Calculated properties

| compound | symmetry | observed | functional | remark | compression modulus [GPa] |
|---|---|---|---|---|---|
| monoclinic IrMgGd₂O₆ | P2₁/c, #14 | - | r2SCAN meta-GGA | - | 180 |
| orthorhombic AlCd₂AgS₄ | Cmmm, #65 | - | r²SCAN+rVV10 | - | 87 |
| Pb2VO2(SeO3)2Cl | P21 | - | r2SCAN meta-GGA | - | 42 |
| tetragonal Ca₅Ge₃O | I4/mcm, #140 | - | r2SCAN meta-GGA | - | 42 |
| tetragonal LiNa₂PSe₄ | I4̄, #82 | - | PET-OMat-S (machine-learned potential) | doubtful: the cell is unstable against strain in DFT | 23 |
| rutile magnesium fluoride | P4₂/mnm, #136 | bulk modulus = 101.6 GPa (rutile, isothermal, ultrasonic) | r2SCAN meta-GGA | - | 105 |
| monoclinic BiZn₂O₆H₃ | P2₁/m, #11 | - | r²SCAN+rVV10 | - | 92 |
| γ-glycine (C2H5O2N) | P31 | - | r²SCAN+rVV10 | - | 32 |
| BiInWO6 | P-31c | - | r2SCAN meta-GGA | - | 138 |
| pyroxene-type GaBiO₃ | - | - | r²SCAN+rVV10 | - | 99 |
| tetragonal InZn₄Ag₃Ba₂ | P4̄m2, #115 | - | r2SCAN meta-GGA | - | 49 |
| Sc5SiSe4 | I4/m | - | r2SCAN meta-GGA | - | 84 |
| monoclinic PbSn₂Si₅ | Cm, #8 | - | MACE-MPA-0 (machine-learned potential) | - | 60 |
| ZrPtZn | Cmcm | - | SevenNet-l3i5 (machine-learned potential) | - | 130 |
| CoAgSn6 | R-3 | - | SevenNet-0 (machine-learned potential) | - | 61 |
| rhombohedral BiAlRbH | R3m, #160 | - | DFT (PBEsol) | - | 24 |
| orthorhombic Al₂GaPt | Cmcm, #63 | - | SevenNet-l3i5 (machine-learned potential) | - | 108 |
| tetragonal ordered TaGe₀.₅Si₁.₅ | P4/nmm, #129 | - | PET-OMAD-S (machine-learned potential) | - | 168 |
| orthorhombic SnInCu₆ | Pmm2, #25 | - | r2SCAN meta-GGA | - | 124 |
| monoclinic Y₃LaS₆ | P2₁/m, #11 | - | r²SCAN+rVV10 | - | 77 |
| tetragonal OsNb₂B₂ | P4/mnc, #128 | - | r2SCAN meta-GGA | - | 300 |
| Ti4Fe5Al | P4/mmm | - | SevenNet-l3i5 (machine-learned potential) | - | 213 |
| cubic Be₃ZnSe₄ | P4̄3m, #215 | - | r2SCAN meta-GGA | - | 76 |
| Co7Pd2Ni5 | P3m1 | - | EAM (force field) | - | 167 |
| titanite-type CaSi₂O₅ | - | bulk modulus = 178.2 GPa (titanite A2/a, isothermal, A2/a phase stable above about 0.2 GPa, K' fixed at 4, high-pressure X-ray diffraction) | PBE+D3, Reuss's bound, as under hydrostatic pressure | - | 162 |
| orthorhombic AlTaTi₂ | Cmcm, #63 | - | r2SCAN meta-GGA | - | 142 |
| cubic Co₄RhNb | F4̄3m, #216 | - | PET-OMat-S (machine-learned potential) | - | 196 |
| KCuO2 | Pmmm | - | r²SCAN+U | - | 63 |
| tetragonal Nb₂YSi₂ | I4/mmm, #139 | - | r2SCAN meta-GGA | - | 138 |
| cubic AlPd₁₂La₄ | Im3̄m, #229 | - | r2SCAN meta-GGA | - | 120 |
| cubic Mn₂CuSe₂S₂ | F4̄3m, #216 | - | r2SCAN meta-GGA | - | 78 |
| Be2(BO3)F | R-3c | - | r2SCAN meta-GGA | - | 132 |